formula & space group & system & measured & method & remark & result \\
\hline
MgBe13 & Fm-3c & - & - & r2SCAN & - & intensity reflection coefficient at 450 nm 59 %; intensity reflection coefficient at 550 nm 62 %; intensity reflection coefficient at 633 nm 58 %; intensity reflection coefficient at 650 nm 57 % \\
bixbyite In2O3 & - & nitrogen-titanium pair (N_O–Ti_In) & - & HSE06 & N_O–Ti_In(+5) may not be converged; shallow levels aren't counted & highest stable charge state q_max 5 e \\
SrMgGe2O6 & C2/c & at 600 K & - & r2SCAN & - & median phonon mean free path for heat conduction 17 nm; thermal-conductivity-weighted median phonon group velocity 3.0 km/s; median τph (heat carriers) 4.7 ps \\
CeO2(110)/Cu2SiSe3(010) & - & - & - & r2SCAN+rVV10 with HSE06 band edges & - & valence band lineup (CeO2 measured from Cu2SiSe3) -2.22 eV; conduction band lineup (CeO2 measured from Cu2SiSe3) -0.15 eV \\
Mn5Al2SiB2 & P4/mbm & - & - & r2SCAN & - & mean Bader charge on manganese atoms -0.12 e; mean Bader charge on aluminum atoms 1.69 e; mean Bader charge on silicon atoms -0.32 e; mean Bader charge on boron atoms -1.24 e \\
double perovskite Cs2NaScF6 & - & oxygen atom occupying a fluorine lattice site (O_F) & - & HSE06 & - & charge-state transition level (2+/+) referenced to the VBM 0.09 eV; charge-state transition level (2+/+) under the CBM 9.35 eV; charge-state transition level (+/0) referenced to the VBM 1.83 eV; charge-state transition level (+/0) under the CBM 7.61 eV; charge-state transition level (0/-) referenced to the VBM 4.71 eV; charge-state transition level (0/-) under the CBM 4.74 eV \\
In5Ga7 & P1 & - & - & r2SCAN & - & ρλ along the worst axis 15.7 ×10⁻¹⁶ Ω m² \\
amorphous Ti33.33O66.67 & - & scandium atom occupying a titanium site (Sc_Ti), arithmetic mean over sites & - & HSE06 & this method missed its lab check; a learned potential made the glass; only 3 of 6 sites gave a value & vertical (Franck–Condon) 0 → -1 transition level above the VBM 2.85 eV; vertical (Franck–Condon) 0 → -1 transition level below the CBM 1.40 eV \\
Pd6Ag3Sb & P21/m & - & - & r2SCAN & - & NN Pd–Sb separation 2.59 Å; dNN(Pd–Pd) 2.71 Å; NN Pd–Ag separation 2.77 Å \\
Zr3Bi2Te & Cmcm & - & - & r2SCAN & - & real permittivity ε′ at 633 nm 6.1; absorptive part ε2 of the complex permittivity for 633 nm light 22 \\
C2H3K2O5P & P21/c & - & - & r2SCAN+rVV10 & - & main component Vzz of the EFG tensor at P 4.08 ×10²¹ V/m²; asymmetry parameter of the electric field gradient at P 0.82 \\
Se & P3221 & - & Se (phase not stated): band gap 1.86 eV (single crystal, indirect); Se (β, P21/c): band gap 1.74 eV & HSE06 & - & calculated Eg (direct) 1.97 eV; calculated SOC-corrected band gap 1.79 eV; calculated spin-orbit-corrected direct band-gap energy 1.93 eV \\
Ra3SrBi2O9 & P-3m1 & - & - & r2SCAN & - & mean Bader charge on radium atoms 1.64 e; mean Bader charge on strontium atoms 1.59 e; mean Bader charge on bismuth atoms 2.54 e; mean Bader charge on oxygen atoms -1.29 e \\
Ba5In & P4/mmm & - & - & r2SCAN & - & main component Vzz of the EFG tensor at In -5.77 ×10²¹ V/m²; asymmetry parameter of the electric field gradient at In 0.00; In NQCC (absolute value) 108 MHz; frequency of the uppermost In NQR line 18.0 MHz \\
Ca2Fe2O7 & Fd-3m & - & - & r2SCAN+U & - & magnetic polarization J 0.57 T; spin polarization at EF 100 % \\
Hf2PtPd & Cmmm & lattice fixed to that of Ti2PtPd & - & r2SCAN & - & average nearest-neighbour interatomic distance 2.772 Å; avg. NN distance at the Hf site (12 neighbors) 2.788 Å \\
Hf2TiSe6 & R-3 & - & - & rVV10 & - & softest optical mode frequency at q = 0 (negative if unstable) 52.19 cm-1 \\
LaNiAs & P63/mmc & on the lattice of LaNiSb & - & HSE06 & - & magnetic moment 0.00 Bohr magnetons per atom \\
Ba3Al2P4 & Pnma & - & - & r2SCAN & - & atomic volume 27.4 Å³ per atom \\
InAsSe & Pnma & - & - & rev-vdW-DF2 & - & atomic volume 27.0 Å³ per atom \\
Sn2Pb5Si & P3m1 & - & - & LDA & - & D(E) averaged from about 0.2 eV below to about 0.2 eV above EF 0.251 states/eV per atom \\
Er2Mo2C3 & C2/m & - & - & r2SCAN+SOC & The undoped crystal's own electrons and holes change the coefficient by 10 μV/K or more up to 10²¹ per cm³ at 300 K, up to 10²¹ at 600 K and up to 10²¹ at 900 K, and the second set's often at heavier doping and lower temperature too. Those values, of which some even have their sign reversed, hang on the overlap, and on giving electrons and holes the same relaxation time. r2SCAN can close a real gap & undoped electrical conductivity over relaxation time along the best-conducting direction at 300 K 240 ×10¹⁸ per Ω m s; undoped electrical conductivity over relaxation time along the best-conducting direction at 600 K 250 ×10¹⁸ per Ω m s; undoped electrical conductivity over relaxation time along the best-conducting direction at 900 K 260 ×10¹⁸ per Ω m s; undoped σ/τ along the second-best conducting axis at 300 K 170 ×10¹⁸ per Ω m s; undoped σ/τ along the second-best conducting axis at 600 K 170 ×10¹⁸ per Ω m s; undoped σ/τ along the second-best conducting axis at 900 K 180 ×10¹⁸ per Ω m s \\
RbNaS & P4/nmm & n-type carriers & - & r2SCAN+SOC & - & S (900 K, doping 1e+18 cm⁻³) -486 μV/K; S (900 K, doping 1e+19 cm⁻³) -290 μV/K; S (900 K, doping 1e+20 cm⁻³) -120 μV/K \\
Nb5TcNi2B6 & Amm2 & spin-orbit: if heavy & - & r2SCAN & - & r2SCAN resistivity of a square wire of width 8 nm at 300 K, including any spin-orbit correction 40.1 micro-ohm cm \\
W17O47 & P2/m & - & - & r2SCAN+U & - & magnetic moment 0.07 Bohr magnetons per atom \\
CaV3O5 & P21/m & - & - & r2SCAN+U shifted to the HSE06 gap & - & threshold energy for direct absorption of 10 per micrometer 1.37 eV; limiting efficiency of a 0.5-micrometre-thick solar cell based on the direct absorption spectrum 32.4 % \\
K6OI2Cl2 & C2/m & - & - & r2SCAN+rVV10 shifted to the HSE06 gap & - & long-wavelength index of refraction 1.60; clamped-ion dielectric permittivity ε(∞) 2.55; refractive index n (λ = 589 nm) 1.63; optical birefringence (λ → ∞) 0.005; Δn at 589 nm 0.007; Vd 24 \\
Na5Sm4Si4O16F & I-4 & - & - & r2SCAN & without LO-TO splitting & top zone-centre optical mode 967 cm-1 \\
single-layer WSi2N4 in contact with Ir(100) & - & - & - & r2SCAN+rVV10 & - & unrelaxed separation energy per unit area 0.534 J/m^2; height of the monolayer above the substrate surface 3.185 Å; work function Φ of the contact 5.743 eV; E_vac(with sheet) − E_vac(without sheet) -1.015 eV \\
Bi2MgSe4 & R-3m & electrons & - & HSE06+SOC & - & (PF/τ)_max (300 K) 1.9 ×10¹⁰ W/(m K² s); (PF/τ)_max (600 K) 5.3 ×10¹⁰ W/(m K² s); (PF/τ)_max (900 K) 12 ×10¹⁰ W/(m K² s) \\
BaMn2AsN2 & P-1 & - & - & r2SCAN & - & formation energy -0.64 eV atom⁻¹ \\
GaSi/a-HfSiO4 stack & - & - & - & r2SCAN with HSE06 band edges & a learned potential made the glass; doubtful & p-type barrier height 4.599 eV \\